crystal	symmetry	theory	unit cell volume [Å³]	number of atoms in the cell
Ge$_2$NbOF$_7$	Pc, No. 7	r2SCAN+rVV10	318.6	22